Computed values

Task: estimate the r2SCAN+rVV10 result for AgSc₂O₂(PO₄) [#14].
Answer: unit cell volume 475.6 Å³ and number of formula units Z 4

Task: estimate the LDA result for HfZrSO [P3m1].
Answer: conventional cell volume 56.10 Å³ and number of atoms in the cell 4

Q: What does optB88-vdW give for Ta₅VC₆ [#12]?
A: The unit cell volume (24 atoms) is 262.9 Å³.

Task: estimate the SevenNet-l3i5 (machine-learned potential) result for PdCo₃ [#187].
Answer: cell volume (4 atoms) 48.96 Å³ and volume per atom 12.24 Å³

Q: What does r2SCAN give for ZrTa2Ga4 [I4/mmm]?
A: The unit cell volume (Z = 2) is 237.0 Å³.

Q: What does HSE06 give for KBiTi₂O₆ [#99] (remark: doubtful: it relaxed to a cell whose proportions differ from the given one's by over 8%)?
A: The unit cell volume (10 atoms) is 134.7 Å³.

Q: What does r2SCAN+rVV10 give for BiPtBr [#129]?
A: The cell volume V (6 atoms) is 150.9 Å³ and the volume per atom is 25.15 Å³.

Q: What does r2SCAN+rVV10 give for BaLa₂ZnO₅ [#140]?
A: The conventional cell volume is 545.8 Å³ and the number of atoms in the cell is 36.

Task: estimate the PET-OMat-S (machine-learned potential) result for NbV₂B₃ [#139].
Answer: unit cell volume 129.4 Å³ and number of atoms in the cell 12

Task: estimate the r2SCAN+rVV10 result for CaRu2SiAs [P4/mmm].
Answer: volume of the unit cell 173.1 Å³ and number of atoms in the cell 10

Q: What does r2SCAN give for MgNpTiO₆ [#102]?
A: The cell volume (Z = 2) is 211.1 Å³.

Q: What does PBEsol give for LaCoO3 [R-3c]?
A: The volume of the conventional unit cell (hexagonal axes, 30 atoms) is 326.1 Å³.

Task: estimate the PBE result for ZrSi₄C₅ [#160].
Answer: unit cell volume (hexagonal axes) 348.4 Å³ and number of atoms in the cell 30

Q: What does SCAN give for CaLaGaP [#63]?
A: The unit cell volume is 431.0 Å³ and the number of formula units Z is 4.

Task: estimate the HSE06 result for K₄NiPdS₄ [#12].
Answer: unit cell volume 473.4 Å³ and number of formula units Z 2

Q: What does r2SCAN+U give for RbFe₂V₂O₈ [#2]?
A: The unit cell volume (Z = 1) is 186.2 Å³.

Q: What does PBEsol give for AgRh₃Ni₅ [#42]?
A: The unit cell volume is 442.8 Å³ and the number of formula units Z is 4.

Q: What does PBEsol give for CsCl-type uranium monoarsenide?
A: The volume of the unit cell (Z = 1) is 41.00 Å³.

Q: What does PBE give for HfTaAlC [#186]?
A: The cell volume V is 123.5 Å³ and the number of atoms in the cell is 8.

Task: estimate the PET-OMat-S (machine-learned potential) result for CrPt₃ [#59] (remark: not the ground state).
Answer: cell volume V (Z = 2) 119.5 Å³

Q: What does r2SCAN give for CuNiIO₆ [#102]?
A: The unit cell volume (18 atoms) is 185.6 Å³.

Task: estimate the r2SCAN result for Ca₂AgBiS₄ [#65].
Answer: volume of the conventional unit cell (16 atoms) 365.3 Å³

Q: What does r2SCAN+rVV10 give for InC [#164]?
A: The unit-cell volume (Z = 6) is 279.5 Å³ and the volume per atom is 23.29 Å³.

Task: estimate the PBEsol result for Zn5Se2Te3 [R3m].
Answer: unit-cell volume (hexagonal axes) 769.4 Å³ and number of formula units Z 3